Computed values

DFT-r2SCAN gives the titanium nickel arsenide TiNiAs (Pnma) a 3d-projected electron count per Ti site in the occupied bands of 3.1, a titanium 3d band centre (filled states only, Fermi level at zero) of -2.26 eV, a 3d-projected electron count per Ni site in the occupied bands of 8.9, a nickel 3d band centre (filled states only, Fermi level at zero) of -2.52 eV, a 4s-projected electron count per As site in the occupied bands of 1.5 and an arsenic 4s band centre (filled states only, Fermi level at zero) of -12.86 eV. r2SCAN+U predicts that copper difluoride (Cmmm) has a 3d-projected electron count per Cu site in the occupied bands of 9.1, a Cu 3d-band center vs. VBM (occupied states) of -2.62 eV, a 2p-projected electron count per F site in the occupied bands of 5.7 and a F 2p-band center vs. VBM (occupied states) of -2.51 eV. r2SCAN+rVV10 gives Cd1 F2 O1 Pb1 (Cmcm) a 2p-projected electron count per O site in the occupied bands of 5.1, an O 2p-band center vs. VBM (occupied states) of -2.04 eV, a 2p-projected electron count per F site in the occupied bands of 5.7 and a F 2p-band center vs. VBM (occupied states) of -3.73 eV. DFT-r2SCAN predicts that K2ZrO3 (Pnma) has a 3p-projected electron count per K site in the occupied bands of 6.0, a K 3p-band center vs. VBM (occupied states) of -12.02 eV, a 4d-projected electron count per Zr site in the occupied bands of 1.9, a Zr 4d-band center vs. VBM (occupied states) of -2.05 eV, a 2p-projected electron count per O site in the occupied bands of 5.0 and an O 2p-band center vs. VBM (occupied states) of -1.20 eV. DFT-r2SCAN gives the Mg-Ga-Sn compound Mg14GaSn (P4/mmm) a 5p-projected electron count per Sn site in the occupied bands of 4.2 and a tin 5p band centre (filled states only, Fermi level at zero) of -2.89 eV. r2SCAN+rVV10 predicts that C9H12BrN3O4S (P-1) has a 2p-projected electron count per C site in the occupied bands of 2.7, a C 2p-band center vs. VBM (occupied states) of -5.61 eV, a 1s-projected electron count per H site in the occupied bands of 0.7, a H 1s-band center vs. VBM (occupied states) of -5.94 eV, a 2p-projected electron count per O site in the occupied bands of 4.6 and an O 2p-band center vs. VBM (occupied states) of -4.44 eV. DFT-r2SCAN gives the lithium strontium ruthenium nitride LiSr2RuN4 (P21/m) a 4d-projected electron count per Ru site in the occupied bands of 5.6, a Ru 4d-band center vs. VBM (occupied states) of -6.11 eV, a 2p-projected electron count per N site in the occupied bands of 4.3 and a N 2p-band center vs. VBM (occupied states) of -3.58 eV. r2SCAN+rVV10 predicts that BaAsF (C2/m) has a 2p-projected electron count per F site in the occupied bands of 5.7 and a fluorine 2p band centre (filled states only, Fermi level at zero) of -6.31 eV. DFT-r2SCAN predicts that silver(I) tellurate (Fddd) has a 4d-projected electron count per Ag site in the occupied bands of 9.9, a silver 4d band centre (filled states only, Fermi level at zero) of -1.78 eV, a 5s-projected electron count per Te site in the occupied bands of 0.7, a tellurium 5s band centre (filled states only, Fermi level at zero) of -9.99 eV, a 5p-projected electron count per Te site in the occupied bands of 1.4 and a tellurium 5p band centre (filled states only, Fermi level at zero) of -5.88 eV. r2SCAN+U+rVV10 gives Cs3KMn2Br8 (P-3m1) a 5p-projected electron count per Cs site in the occupied bands of 6.0, a Cs 5p-band center vs. VBM (occupied states) of -7.09 eV, a 3p-projected electron count per K site in the occupied bands of 6.0, a K 3p-band center vs. VBM (occupied states) of -12.15 eV, a 3d-projected electron count per Mn site in the occupied bands of 5.2 and a Mn 3d-band center vs. VBM (occupied states) of -2.73 eV. DFT-r2SCAN predicts that the Ag-Zn-Ga compound AgZnGa4 (P2/c) has a 4d-projected electron count per Ag site in the occupied bands of 9.7, a silver 4d band centre (filled states only, Fermi level at zero) of -5.31 eV, a 3d-projected electron count per Zn site in the occupied bands of 9.9, a zinc 3d band centre (filled states only, Fermi level at zero) of -7.81 eV, a 4s-projected electron count per Ga site in the occupied bands of 1.2 and a gallium 4s band centre (filled states only, Fermi level at zero) of -5.96 eV. DFT-r2SCAN gives the copper hafnium tin sulfide CuHfSnS4 (Imma) a 3p-projected electron count per S site in the occupied bands of 4.7 and a sulfur 3p band centre (filled states only, Fermi level at zero) of -4.04 eV. r2SCAN+U+rVV10 gives the cesium yttrium vanadium chloride CsYVCl6 (P312) a 5p-projected electron count per Cs site in the occupied bands of 6.0, a Cs 5p-band center vs. VBM (occupied states) of -7.99 eV, a 4d-projected electron count per Y site in the occupied bands of 1.6, a 3d-projected electron count per V site in the occupied bands of 3.6, a V 3d-band center vs. VBM (occupied states) of -0.83 eV and a 3p-projected electron count per Cl site in the occupied bands of 5.5. DFT-r2SCAN predicts that the La-Y-Ga-Sn compound LaYGaSn (Amm2) has a 4s-projected electron count per Ga site in the occupied bands of 1.2, a gallium 4s band centre (filled states only, Fermi level at zero) of -5.93 eV, a 4p-projected electron count per Ga site in the occupied bands of 2.2, a gallium 4p band centre (filled states only, Fermi level at zero) of -1.79 eV, a 5s-projected electron count per Sn site in the occupied bands of 1.3 and a tin 5s band centre (filled states only, Fermi level at zero) of -7.45 eV. r2SCAN+rVV10 predicts that the Ba-Au-Bi compound Ba8AuBi5 (I-4) has a 6p-projected electron count per Bi site in the occupied bands of 4.9 and a Bi 6p-band center vs. VBM (occupied states) of -0.90 eV. DFT-r2SCAN gives SrNi2Al (P63/mmc) a 3d-projected electron count per Ni site in the occupied bands of 9.0, a nickel 3d band centre (filled states only, Fermi level at zero) of -1.72 eV, a 3p-projected electron count per Al site in the occupied bands of 2.7 and an aluminum 3p band centre (filled states only, Fermi level at zero) of -2.68 eV. r2SCAN+rVV10 gives the barium phosphide Ba5P2 (C2/c) a 5p-projected electron count per Ba site in the occupied bands of 6.0, a barium 5p band centre (filled states only, Fermi level at zero) of -14.51 eV, a 3p-projected electron count per P site in the occupied bands of 4.9 and a phosphorus 3p band centre (filled states only, Fermi level at zero) of -2.34 eV. DFT-r2SCAN predicts that the Sr-Au compound Sr7Au3 (P63mc) has a 5d-projected electron count per Au site in the occupied bands of 9.9 and a gold 5d band centre (filled states only, Fermi level at zero) of -4.74 eV. DFT-r2SCAN predicts that SrNi2GeAs (I4mm) has a 3d-projected electron count per Ni site in the occupied bands of 8.9, a nickel 3d band centre (filled states only, Fermi level at zero) of -2.02 eV, a 4s-projected electron count per Ge site in the occupied bands of 1.6, a germanium 4s band centre (filled states only, Fermi level at zero) of -9.01 eV, a 4p-projected electron count per Ge site in the occupied bands of 3.3 and a germanium 4p band centre (filled states only, Fermi level at zero) of -3.22 eV. DFT-r2SCAN gives the Hf-Hg compound Hf2Hg (I4/mmm) a 5d-projected electron count per Hf site in the occupied bands of 3.2, a hafnium 5d band centre (filled states only, Fermi level at zero) of -1.86 eV, a 5d-projected electron count per Hg site in the occupied bands of 9.8 and a mercury 5d band centre (filled states only, Fermi level at zero) of -8.04 eV. DFT-r2SCAN predicts that the Hf-Zn-Ga compound Hf2Zn3Ga3 (Pmmm) has a 5d-projected electron count per Hf site in the occupied bands of 3.7, a hafnium 5d band centre (filled states only, Fermi level at zero) of -2.50 eV, a 3d-projected electron count per Zn site in the occupied bands of 9.9, a zinc 3d band centre (filled states only, Fermi level at zero) of -7.65 eV, a 4s-projected electron count per Ga site in the occupied bands of 1.2 and a gallium 4s band centre (filled states only, Fermi level at zero) of -6.96 eV. DFT-r2SCAN gives N12 P6 Pb4 S1 (I-43m) a 2p-projected electron count per N site in the occupied bands of 4.4, a N 2p-band center vs. VBM (occupied states) of -3.91 eV, a 3p-projected electron count per S site in the occupied bands of 4.7 and a S 3p-band center vs. VBM (occupied states) of -1.61 eV. DFT-r2SCAN gives the potassium lithium selenide KLiSe (P4/nmm) a 3p-projected electron count per K site in the occupied bands of 6.0, a K 3p-band center vs. VBM (occupied states) of -13.46 eV, a 4p-projected electron count per Se site in the occupied bands of 5.4 and a Se 4p-band center vs. VBM (occupied states) of -0.98 eV. DFT-r2SCAN predicts that the Ba-Sn-Bi compound Ba5Sn2Bi (I4/mcm) has a 6s-projected electron count per Bi site in the occupied bands of 1.9, a bismuth 6s band centre (filled states only, Fermi level at zero) of -10.47 eV, a 6p-projected electron count per Bi site in the occupied bands of 4.9 and a bismuth 6p band centre (filled states only, Fermi level at zero) of -1.99 eV. DFT-r2SCAN gives CsCdScF6 (Imma) a 2p-projected electron count per F site in the occupied bands of 5.7 and a F 2p-band center vs. VBM (occupied states) of -2.11 eV. DFT-r2SCAN predicts that the La-Cr-Ga compound La4CrGa12 (Im-3m) has a 5d-projected electron count per La site in the occupied bands of 2.4, a lanthanum 5d band centre (filled states only, Fermi level at zero) of -2.41 eV, a 4f-projected electron count per La site in the occupied bands of 0.2, a lanthanum 4f band centre (filled states only, Fermi level at zero) of -1.44 eV, a 3d-projected electron count per Cr site in the occupied bands of 4.8 and a chromium 3d band centre (filled states only, Fermi level at zero) of -1.91 eV. DFT-r2SCAN predicts that the La-Ga-Al compound La3Ga4Al4 (Immm) has a 5d-projected electron count per La site in the occupied bands of 2.2, a lanthanum 5d band centre (filled states only, Fermi level at zero) of -1.91 eV, a 4f-projected electron count per La site in the occupied bands of 0.1, a lanthanum 4f band centre (filled states only, Fermi level at zero) of -1.57 eV, a 4s-projected electron count per Ga site in the occupied bands of 1.0 and a gallium 4s band centre (filled states only, Fermi level at zero) of -6.94 eV. r2SCAN+rVV10 predicts that C12H8Br2FeN4 (Pnnm) has a 1s-projected electron count per H site in the occupied bands of 0.6, a H 1s-band center vs. VBM (occupied states) of -7.31 eV, a 4p-projected electron count per Br site in the occupied bands of 5.6 and a Br 4p-band center vs. VBM (occupied states) of -3.05 eV. DFT-r2SCAN gives ErFe4Ge2 (P42/mnm) a 5d-projected electron count per Er site in the occupied bands of 2.4, an erbium 5d band centre (filled states only, Fermi level at zero) of -2.53 eV, a 3d-projected electron count per Fe site in the occupied bands of 6.7, an iron 3d band centre (filled states only, Fermi level at zero) of -2.70 eV, a 4s-projected electron count per Ge site in the occupied bands of 1.4 and a germanium 4s band centre (filled states only, Fermi level at zero) of -9.50 eV. DFT-r2SCAN gives the Y-Sc-Mg-Au compound YSc2MgAu4 (R-3m) a 4d-projected electron count per Y site in the occupied bands of 2.2, an yttrium 4d band centre (filled states only, Fermi level at zero) of -2.66 eV, a 3d-projected electron count per Sc site in the occupied bands of 1.9, a scandium 3d band centre (filled states only, Fermi level at zero) of -2.38 eV, a 5d-projected electron count per Au site in the occupied bands of 9.6 and a gold 5d band centre (filled states only, Fermi level at zero) of -5.17 eV. DFT-r2SCAN gives Zr3Ni6As5 (Pmmn) a 4p-projected electron count per As site in the occupied bands of 3.8 and an arsenic 4p band centre (filled states only, Fermi level at zero) of -4.90 eV. DFT-r2SCAN predicts that the Sc-Rh-Ga compound ScRh2Ga3 (Cmcm) has a 4p-projected electron count per Ga site in the occupied bands of 2.1 and a gallium 4p band centre (filled states only, Fermi level at zero) of -3.72 eV.